According to r²SCAN+rVV10, BiYOSe2 (space group P4/nmm) has a Pugh's ductility index (B/G) of 2.59, a longitudinal wave velocity of 3.86 km s⁻¹, a transverse wave speed c_T of 1.95 km s⁻¹, an average acoustic velocity of 2.19 km s⁻¹, a Debye temperature (Θ_D) of 228 K and a minimum lattice thermal conductivity of 0.53 W/m-K.
According to r²SCAN+rVV10, BiHg3Cs (space group I4mm) has a modulus of elasticity in shear of 8 GPa and an E-modulus of 23 GPa.
According to r²SCAN, bismuth magnesium titanate (Bi2MgTiO6) (space group R3) (remark: signs depend on the cell's orientation) has an EO coefficient r33 of 11.8 pm/V, an EO coefficient r13 of 7.88 pm/V, an EO coefficient r51 of 5.47 pm/V, an EO coefficient r11 of 4.38 pm/V, an EO coefficient r41 of 3.73 pm/V and an EO coefficient r22 of 2.94 pm/V.
At the r²SCAN level, Bi2SnInAu4 (space group Imma) shows an electronic density of states N(E_F) with SO coupling of 0.45 per eV per atom.